First-principles data

Calculations on BiMnSbO6 [P-31c] with r2SCAN+U yield a magnitude of C_Q(Mn) of 2.80 MHz, a highest Mn NQR frequency of 0.840 MHz, a Sb-site V_zz of 5.25 ×10²¹ V/m², an EFG asymmetry parameter η at the Sb site of 0.01, a magnitude of C_Q(Sb) of 68.9 MHz and a highest Sb NQR frequency of 20.7 MHz. Calculations on NaSm3GeS7 [P63] with r2SCAN meta-GGA yield a magnitude of C_Q(Ge) of 11.3 MHz and a highest Ge NQR frequency of 1.89 MHz. With r2SCAN meta-GGA, we obtain for intermetallic HfNbAu [P4/nmm] a magnitude of C_Q(Nb) of 52.0 MHz and a highest Nb NQR frequency of 8.67 MHz. With r2SCAN meta-GGA, we obtain for strontium americium niobium oxide (Sr2AmNbO6) [P21/c] a magnitude of C_Q(Nb) of 13.4 MHz and a highest Nb NQR frequency of 2.09 MHz. With r2SCAN+rVV10, we obtain for TiOS [P21/m] a magnitude of C_Q(O) of 0.723 MHz, a highest O NQR frequency of 0.217 MHz, a S-site V_zz of 2.70 ×10²¹ V/m², an EFG asymmetry parameter η at the S site of 0.39, a magnitude of C_Q(S) of 4.53 MHz and a highest S NQR frequency of 2.32 MHz. With r2SCAN meta-GGA, we obtain for intermetallic HfTi2V [P4/mmm] a magnitude of C_Q(Ti) of 5.97 MHz, a highest Ti NQR frequency of 1.28 MHz, a V-site V_zz of 1.57 ×10²¹ V/m², an EFG asymmetry parameter η at the V site of 0.00, a magnitude of C_Q(V) of 1.98 MHz and a highest V NQR frequency of 0.424 MHz. Calculations on YTeCl [Pmmn] with r2SCAN+rVV10 yield a magnitude of C_Q(Cl) of 8.42 MHz and a highest Cl NQR frequency of 4.58 MHz. Calculations on intermetallic ScPdCu [I4mm] with r2SCAN meta-GGA yield a magnitude of C_Q(Pd) of 65.9 MHz, a highest Pd NQR frequency of 19.8 MHz, a Cu-site V_zz of -1.74 ×10²¹ V/m², an EFG asymmetry parameter η at the Cu site of 0.00, a magnitude of C_Q(Cu) of 9.25 MHz and a highest Cu NQR frequency of 4.62 MHz. Calculations on barium niobium vanadium oxide (BaNbV2O8) [C2/m] with r2SCAN+U yield a magnitude of C_Q(Nb) of 42.5 MHz, a highest Nb NQR frequency of 7.07 MHz, a V-site V_zz of 1.57 ×10²¹ V/m², an EFG asymmetry parameter η at the V site of 0.04, a magnitude of C_Q(V) of 1.98 MHz and a highest V NQR frequency of 0.424 MHz. Calculations on CrMn2Si6 [C222] with r2SCAN meta-GGA yield a magnitude of C_Q(Mn) of 3.16 MHz and a highest Mn NQR frequency of 0.947 MHz. With r2SCAN+rVV10, we obtain for C28H12F4N4O2S2 [P-1] a magnitude of C_Q(S) of 31.4 MHz and a highest S NQR frequency of 17.9 MHz. Calculations on intermetallic Au3Zn2Al2 [C2/m] with r2SCAN meta-GGA yield a magnitude of C_Q(Al) of 4.26 MHz and a highest Al NQR frequency of 1.22 MHz. With r2SCAN meta-GGA, we obtain for molybdenum aluminum antimonide (MoAlSb) [I4mm] a magnitude of C_Q(Al) of 2.19 MHz, a highest Al NQR frequency of 0.657 MHz, a Sb-site V_zz of -1.05 ×10²¹ V/m², an EFG asymmetry parameter η at the Sb site of 0.00, a magnitude of C_Q(Sb) of 13.8 MHz and a highest Sb NQR frequency of 4.13 MHz. Calculations on intermetallic La4CoPd [C2/c] with r2SCAN meta-GGA yield a magnitude of C_Q(Pd) of 86.7 MHz and a highest Pd NQR frequency of 25.0 MHz. With r2SCAN meta-GGA, we obtain for calcium lanthanum ruthenium boride (CaLaRu6B4) [Pmmm] a magnitude of C_Q(La) of 190 MHz and a highest La NQR frequency of 40.7 MHz. With r2SCAN+rVV10, we obtain for rubidium strontium chloride (Rb2SrCl4) [Pbam] a magnitude of C_Q(Sr) of 32.9 MHz and a highest Sr NQR frequency of 5.28 MHz. With r2SCAN meta-GGA, we obtain for intermetallic LaMg2In2 [I4/mmm] a magnitude of C_Q(Mg) of 3.32 MHz, a highest Mg NQR frequency of 0.996 MHz, an In-site V_zz of 2.24 ×10²¹ V/m², an EFG asymmetry parameter η at the In site of 0.00, a magnitude of C_Q(In) of 41.9 MHz and a highest In NQR frequency of 6.98 MHz. With r2SCAN meta-GGA, we obtain for strontium zirconium fluoride (Sr2ZrF8) [C2/m] a magnitude of C_Q(Zr) of 55.3 MHz and a highest Zr NQR frequency of 15.4 MHz. With r2SCAN meta-GGA, we obtain for TaAsO4 [Pc] a magnitude of C_Q(As) of 181 MHz and a highest As NQR frequency of 90.7 MHz. Calculations on manganese chromium sulfide (MnCr2S4) [C2/m] with r2SCAN meta-GGA yield a magnitude of C_Q(Cr) of 2.78 MHz and a highest Cr NQR frequency of 1.40 MHz. With r2SCAN meta-GGA, we obtain for calcium iridium indium carbide (Ca2IrInC) [P4/mmm] a magnitude of C_Q(In) of 211 MHz, a highest In NQR frequency of 35.2 MHz, a C-site V_zz of -5.23 ×10²¹ V/m² and an EFG asymmetry parameter η at the C site of 0.00. With r2SCAN meta-GGA, we obtain for Sc2CoGeSi [C2/m] a magnitude of C_Q(Ge) of 46.5 MHz, a highest Ge NQR frequency of 7.73 MHz, a Si-site V_zz of -2.71 ×10²¹ V/m² and an EFG asymmetry parameter η at the Si site of 0.70. With r2SCAN meta-GGA, we obtain for SrB2O2(OH)4 [C2/c] a magnitude of C_Q(B) of 0.372 MHz and a highest B NQR frequency of 0.209 MHz. Calculations on Na3Ga3GeO8 [R-3m] with r2SCAN meta-GGA yield a magnitude of C_Q(Ga) of 14.2 MHz, a highest Ga NQR frequency of 7.15 MHz, a Ge-site V_zz of 2.48 ×10²¹ V/m², an EFG asymmetry parameter η at the Ge site of 0.00, a magnitude of C_Q(Ge) of 11.8 MHz and a highest Ge NQR frequency of 1.96 MHz. Calculations on thulium copper germanide (TmCuGe) [P63/mmc] with r2SCAN meta-GGA yield a magnitude of C_Q(Ge) of 4.34 MHz and a highest Ge NQR frequency of 0.723 MHz. Calculations on Ca6N3H2Br [P-3m1] with r2SCAN meta-GGA yield a magnitude of C_Q(Br) of 90.7 MHz and a highest Br NQR frequency of 45.3 MHz. With r2SCAN meta-GGA, we obtain for barium lanthanum silver oxide (Ba2LaAg5O6) [C2/m] a magnitude of C_Q(La) of 44.1 MHz and a highest La NQR frequency of 9.42 MHz. With r2SCAN meta-GGA, we obtain for intermetallic Y4RuPd2 [R-3m] a magnitude of C_Q(Pd) of 51.0 MHz and a highest Pd NQR frequency of 15.3 MHz. Calculations on barium strontium lead iodide (BaSr2PbI8) [P2/m] with r2SCAN+rVV10 yield a magnitude of C_Q(Sr) of 7.71 MHz, a highest Sr NQR frequency of 1.21 MHz, a Pb-site V_zz of 5.49 ×10²¹ V/m² and an EFG asymmetry parameter η at the Pb site of 0.11. Calculations on niobium chromium silicide (NbCrSi4) [C2/m] with r2SCAN meta-GGA yield a magnitude of C_Q(Cr) of 8.30 MHz and a highest Cr NQR frequency of 4.42 MHz. Calculations on barium gold gallium antimonide (Ba2Au4Ga3Sb) [P-4m2] with r2SCAN meta-GGA yield a magnitude of C_Q(Sb) of 177 MHz and a highest Sb NQR frequency of 53.1 MHz. Calculations on Sr2Pd6BAs [R-3m] with r2SCAN meta-GGA yield a magnitude of C_Q(B) of 0.151 MHz, a highest B NQR frequency of 0.075 MHz, an As-site V_zz of -6.37 ×10²¹ V/m², an EFG asymmetry parameter η at the As site of 0.00, a magnitude of C_Q(As) of 47.9 MHz and a highest As NQR frequency of 23.9 MHz.